rhombohedral NaCu₃Se₂ (R-3m) by HSE06 (remark: doubtful: it includes the strain energy of another functional's geometry) => formation energy -0.45 eV/atom
hexagonal MgAu₂Ga (P6₃/mmc) by r²SCAN => formation energy -0.44 eV/atom
trigonal Sr₃Li₂Mg₂P₄ (P-3m1) by PET-OMAD-S (machine-learned potential) => formation energy -0.99 eV/atom
monoclinic SrMg₃Ga₂ (C2/m) by vdW-DF-cx => formation energy -0.29 eV/atom